Simulation summary

PET-OMAD-S (machine-learned potential) gives defect chalcopyrite mercury gallium selenide (remark: without LO-TO splitting) a highest zone-center phonon of 250 cm-1.

r2SCAN meta-GGA predicts that CrMn3RbS4 (space group No. 3) has a volume of 25.3 Å³/atom.

DFT (PBE) gives zinc-blende ZnSe (space group F-43m) a computed band gap of 1.14 eV. In the lab, it shows a band gap of 2.58 eV (298 K).

r2SCAN with independent particles and G0W0's gap, where absorption reaches 1 per μm predicts that antifluorite magnesium germanide (remark: by direct transitions alone, 1.24 eV above the indirect gap) has a photon energy at which absorption reaches 1 per μm of 2.00 eV.

HSE06 hybrid DFT gives rock-salt lead selenide a computed band gap of 0.66 eV. Experimentally, it has a band gap of 0.28 eV (cubic).

r2SCAN meta-GGA predicts that NaSbTeO6 (space group Imma) has a computed least direct gap of 2.03 eV.

DFT (PBE) predicts that the (11-20) facet of ordered AlP0.5As0.5 (space group No. 156) (5.9 Å slab) has a surface energy of 0.75 J/m2.

r2SCAN+rVV10 gives VRbI3 (space group No. 194) a magnetic moment of 0.00 μB/atom.

r2SCAN meta-GGA gives fcc lanthanum trihydride a lattice constant a of 5.572 Å, a density of 5.448 g/cm³ and a mean distance to the nearest neighbour of 2.413 Å. When LaH3 (Fm-3m) is measured, a = 5.6 Å (BiF3 type (D03)) and the density is 5.36 g/cm³ (face-centred cubic).

r2SCAN meta-GGA predicts that La2TaON3 (space group I4mm) (remark: without LO-TO splitting) has a highest zone-center phonon of 694 cm-1.

WC gives GaAlBAs3 (space group P3m1) (+1% biaxial strain in the (11-20) plane) a volume of 20.1 Å³/atom.

r2SCAN+rVV10 predicts that MgZnSbN3 (space group Cmc21) has a formation energy of -0.28 eV/atom.

rev-vdW-DF2 gives a sheet of orthorhombic germanium selenide (layer count 4) a cleavage energy of 0.49 J/m2.

DFT (PBE) predicts that CoMnP (space group No. 189) has a magnetisation μ0M in PBE of 1.04 T.

r2SCAN meta-GGA predicts that Co2Sr2O5 (space group No. 9) has a formation energy of -2.07 eV/atom.

r2SCAN+rVV10 gives BiOHF2 (space group No. 11) a density of 7.31 g/cm³ and a cohesive energy of 3.89 eV/atom.